Calculated properties

r2SCAN+rVV10 predicts that the (010) surface plane of C₉H₁₀CeNO₁₂ (space group P1̄) (top layer a half layer of H, then H) has a mean of the two principal surface stresses (tension positive) of 0.1 N/m.
r2SCAN predicts that Fe₂Pd₃Au (space group P4/mmm) has a volume scaling exponent of the magnetic moment of 0.31 and a K of 172 GPa.
PBEsol predicts that AgInSiTe4 (space group I-4) (remark: doubtful) has a mean electronic dielectric constant ε∞ of 12.30, a κ_lat ⊥ c at 300 K of 2.179 W/mK and a directionally averaged long-wavelength refractive index of 3.507.
r2SCAN predicts that Pd₂AuAs (space group Cmcm) has a mean imaginary part of the interband dielectric function from 800 to 2500 nm of 47.
M06-2X predicts that MgCdZn₂O₄ (space group I4̄m2) (+3% biaxial strain in the (001) plane) has a calculated E_gap of 5.77 eV.
HSE06 gives GeB₂O₄ (space group Pna2₁) a calculated direct band gap of 5.14 eV and a calculated fundamental gap including spin–orbit effects of 4.74 eV.
r2SCAN with HSE06 band edges gives a Tl-site vacancy in KTlO₂ (space group R3̄m) a number of unpaired electrons in the +2 charge state of 1, a number of unpaired electrons in the +1 charge state of 0.00 and a number of unpaired electrons in the -3 charge state of 0.00.
MACE-MPA-0 (machine-learned potential) gives GdSn3 (space group Pm-3m) (remark: not the ground state) a Hill shear modulus of 20.72 GPa, a Hill-averaged Young's modulus of 55.98 GPa, an elastic modulus C11 of 76.44 GPa, an elastic modulus C12 of 55.71 GPa, an elastic modulus C44 of 32.84 GPa and a Poisson's ratio from the Hill-averaged bulk and shear moduli of 0.351.